Simulation summary

crystal  space group  theory  remark  result
tetragonal PbVO3  -  MACE-MPA-0 (machine-learned potential)  -  volume of the conventional unit cell 74.56 Å³; number of formula units Z 1
Sn4S7Te  R3m  vdW-DF3-opt1  -  volume of the conventional unit cell (hexagonal axes) 879.4 Å³; number of formula units Z 3
CoNiV2Sb4  P312  PET-OMat-S (machine-learned potential)  doubtful: it relaxed to a cell whose proportions differ from the given one's by over 8%  unit cell volume 442.5 Å³; number of formula units Z 3
InS  C2/m  PET-OMat-S+D3(BJ) (machine-learned potential)  -  unit cell volume 179.5 Å³; number of formula units Z 4
LiZnP  F-43m  PET-OMAD-S (machine-learned potential)  -  volume of the unit cell 182.4 Å³; number of formula units Z 4
Nb4CN3  Cmmm  PET-MAD-S 1.6 (machine-learned potential)  -  unit-cell volume (Z = 2) 175.9 Å³
NbTaN2  P-3m1  rev-vdW-DF2  -  unit cell volume 43.37 Å³; number of formula units Z 1
CoMn(PO4)2  P2_1/m  r2SCAN+U  -  volume of the conventional unit cell 267.8 Å³; number of formula units Z 2
NaLaZr2O6  Imm2  DFT-PBE  -  unit-cell volume 275.3 Å³; number of atoms in the cell 20
Cs2MnS2  Ibam  DFT-PBEsol  -  conventional cell volume 633.8 Å³; number of atoms in the cell 20
Rh16Pt7Cu  Cm  DFT-r2SCAN  -  unit-cell volume 676.8 Å³; number of formula units Z 2; volume per atom 14.10 Å³
RbHg2InTe4  I222  DFT-r2SCAN  -  unit cell volume (Z = 2) 636.3 Å³